tetragonal SnGeSi$_6$ (space group I-4, #82), +2.4% biaxial strain in the (100) plane, other dimensions held by HSE06 hybrid DFT -> theoretical minimum direct band gap 1.131 eV, hole effective mass (harmonic mean over directions) 0.180 m₀, ΔE vs. the undeformed cell 15.01 meV/atom, average of the two in-plane principal stresses (tension taken as positive) 4.373 GPa
amorphous Ge35Sb12S53 by a learned potential -> mass density (ρ) 3.616 g/cm^3, number density of atoms 38.185 atoms/nm³, mean coordination number 2.818
Ag2HfAs2O6 (space group C2/m), holes by HSE06 + spin-orbit coupling -> Seebeck coefficient at 900 K and a carrier concentration of 1e+18 cm⁻³ 650 μV/K, Seebeck coefficient at 900 K and a carrier concentration of 1e+19 cm⁻³ 452 μV/K, Seebeck coefficient at 900 K and a carrier concentration of 1e+20 cm⁻³ 260 μV/K, Seebeck coefficient at 900 K and a carrier concentration of 1e+21 cm⁻³ 104 μV/K
P-3m1 TiSe2(0001) on P4/nmm CuMnAs(110) by r²SCAN+rVV10 -> work of interfacial separation 1.02 J m-2, shortest interfacial contact distance 2.45 Å, contact potential difference Φ(TiSe$_2$) − Φ(CuMnAs) 1.41 eV
rhombohedral VCu$_3$Te$_3$S (space group R3m, #160), N incorporated on the S sublattice (N$_\text{S}$), in the growth that favours it most by r²SCAN with HSE06 band edges -> formation energy in the 0 charge state with the Fermi level at the valence band maximum 2.13 eV, formation energy in the -1 charge state with the Fermi level at the valence band maximum 2.18 eV
cubic VMgO$_2$ (space group Fd-3m, #227) by r²SCAN+U and HSE06 -> total (electronic + ionic) dielectric constant 9.2
SrPdCuGa2 (space group P4/nmm) by r2SCAN meta-GGA -> hyperbolic spectral bandwidth Δ(ħω) 0.00 eV, average interband contribution to Im(ε) in the 800–2500 nm range 41
triclinic BaZn$_2$B$_2$O$_6$ (space group P-1, #2) by r2SCAN meta-GGA -> average second-order on-site IFC of Ba atoms 91 N/m, average second-order on-site IFC of Zn atoms 192 N/m, average second-order on-site IFC of B atoms 614 N/m, average second-order on-site IFC of O atoms 320 N/m
orthorhombic Cd$_3$BeTe$_4$ (space group Amm2, #38) by r2SCAN meta-GGA -> min. optical phonon freq. at Γ (imag. as negative) 26.44 1/cm, directionally averaged lattice thermal conductivity κ$_L$ at 300 K 3.550 W m-1 K-1, isotropic average of the lattice thermal conductivity tensor at 300 K in the absence of isotopic disorder 3.612 W m-1 K-1
orthorhombic FePdSrAs$_2$ (space group F222, #22), +2.4% uniaxial strain along [001] by PET-OMat-S (machine-learned potential) -> ΔE vs. the undeformed cell 0.514 meV/atom, uniaxial stress (tension positive) 0.335 GPa
tetragonal Sn$_3$HfO$_8$ (space group P-4m2, #115), -1% uniaxial strain along [001] by DFT (PBEsol) -> atomic volume 13.8 Å³/atom
Ba5Rh2Au2 (space group Cmce) by r2SCAN meta-GGA -> average partial charge on barium by Bader partitioning 1.10 e, average partial charge on rhodium by Bader partitioning -1.51 e, average partial charge on gold by Bader partitioning -1.24 e
orthorhombic AuWNb$_{14}$ (space group Cmmm, #65) by r2SCAN meta-GGA -> electronic density of states N(E$_F$) with SO coupling 0.91 per eV per atom
triclinic Ca$_4$P$_6$O$_{19}$ (space group P-1, #2), Dy incorporated on the Ca sublattice (Dy$_\text{Ca}$), site 2i at 0.1 0.65 0.33 by HSE06 hybrid DFT (remark: 4f levels left out) -> transition level ε(+/-) measured from the VBM 4.51 eV, transition level ε(+/-) measured down from the CBM 2.93 eV
orthorhombic Al$_3$AuSc$_2$ (space group Pmm2, #25) by r2SCAN meta-GGA -> L* value 76, CIELAB a* 1, color parameter b* 3, CIE 1976 a,b chroma 3
monoclinic RhSeBr (space group C2/m, #12) by r²SCAN+rVV10 -> effective mass of electrons in the layer plane 0.38 m₀, electron effective mass m$_n$* (density of states) 0.78 m₀, CB effective density of states at 300 K 1.7e+19 per cm³, splitting between the lowest and second-lowest conduction bands 0.40 eV, hole effective mass m$_h$* 1.4 m₀, effective hole mass in the layer plane 1.4 m₀
tetragonal Sn$_2$ZnMgAs$_4$ (space group I-4, #82), Li incorporated on the Mg sublattice (Li$_\text{Mg}$) by r²SCAN+rVV10 with HSE06 band edges -> transition level ε(0/-) measured from the VBM 0.02 eV, transition level ε(0/-) measured down from the CBM 0.95 eV
cubic MgCu$_2$(110) on rhombohedral Sr$_2$NI(0001) by r²SCAN+rVV10 -> shortest interfacial contact distance 2.65 Å, interface dipole 0.17 eV
orthorhombic AlBaGe$_3$ (space group Fmm2, #42) by r2SCAN meta-GGA -> worst-axis ρ$_{0λ}$ 102 ×10⁻¹⁶ Ω m²
tetragonal AlRu$_4$Ti$_3$ (space group I4/mmm, #139) by DFT (PBEsol) -> electronic DOS in a window of about ±0.2 eV centered on the Fermi energy 0.381 states/eV per atom
orthorhombic NiCoP$_2$ (space group Pmc2$_1$, #26) by r2SCAN meta-GGA -> absolute value of eQV_zz/h at the nickel nucleus 6.93 MHz, highest Ni NQR frequency 3.70 MHz
InTi2(PO4)3 (space group R-3c) by HSE06 hybrid DFT -> theoretical minimum direct energy gap 2.94 eV, theoretical electronic band gap E$_g$ with SOC included 2.91 eV
tetragonal ZnTe (space group P4$_2$/mnm, #136) by r²SCAN+rVV10 -> calculated density 5.42 g/cm^3, energy relative to competing phases 67 meV/atom, energy of cohesion 2.56 eV atom⁻¹; vs experiment: ZnTe (ZnS type, F-43m): cohesive energy = 109 kcal/mol (atomization enthalpy at 298 K, thermochemical cycle); ZnTe (zincblende, F-43m): density = 5.7 g/cm³
orthorhombic Al$_5$Sb$_3$Se$_3$ (space group Pmm2, #25) by DFT (PBEsol) -> min. optical phonon freq. at Γ (imag. as negative) 40.47 1/cm
AuGaSTe (space group Cc) by HSE06 hybrid DFT -> average electron effective mass 0.34 m₀
monoclinic CeKCsS$_3$ (space group C2/c, #15) by HSE06 hybrid DFT -> theoretical E$_{gap}$ 2.23 eV
rhombohedral In$_2$As$_2$STe$_5$ (space group R3m, #160) by r²SCAN+rVV10 -> min. optical phonon freq. at Γ (imag. as negative) 13.17 1/cm
rhombohedral TlAgO$_2$ (space group R-3m, #166), (11-20) surface, 12.0 Å film by r2SCAN meta-GGA -> E$_{vac}$ − E$_{CBM}$ 5.26 eV
rhombohedral ScDy$_3$Rb$_4$Se$_8$ (space group R-3m, #166) by r²SCAN+rVV10 -> energy above the convex hull 7 meV/atom, calculated density 5.34 g/cm^3
triclinic Sn$_9$Ni$_8$K$_{14}$O$_{32}$ (space group P1, #1), neutral Sn vacancy defect (Vac$_\text{Sn}$), Sn-rich by r²SCAN+U -> E$_{form}$ 1.52 eV
InGa7O12 (space group P-1), electrons by HSE06 + spin-orbit coupling -> Seebeck coefficient at 600 K and a carrier concentration of 1e+18 cm⁻³ -413 μV/K, Seebeck coefficient at 600 K and a carrier concentration of 1e+19 cm⁻³ -222 μV/K, Seebeck coefficient at 600 K and a carrier concentration of 1e+20 cm⁻³ -75 μV/K
SnP2O7 (space group R-3) by r2SCAN meta-GGA -> average voltage vs. Li down to 1.5 V 2.64 V, Li storage capacity down to 1.5 V 481 mAh/g, volume change on Li uptake down to 1.5 V 26 %, fraction of the capacity that full reduction of Sn could account for 76 %